Computed values

Within SevenNet-0 (machine-learned potential), Sr₂Cu₂ZnO₂S₂ (space group I4/mmm) is found to have an atomic volume of 16.0 A^3/atom.
Within rVV10, zinc-blende GaN (space group F-43m) is found to have a long-wavelength transverse optical (TO) phonon frequency of 510 cm⁻¹. In the lab, it shows a zone-centre TO phonon of 555 cm⁻¹ (zincblende, 298 K, Raman).
Within diffusion Monte Carlo on cohesion (with LDA's fixed nodes), zinc-blende BP (space group F-43m) is found to have a DMC cohesive energy of 5.199 eV per atom. Measurements on it find a cohesive energy of 984 kJ/mol, or 5.1 eV per atom (heats of formation).
Within r2SCAN+rVV10, a trigonal IrGe₄(101̄1)/cubic MgSe₂(100) stack (remark: this method failed a lab check: work of separation) is found to have a work per unit area to separate the interface into two free surfaces of 0.735 J m⁻².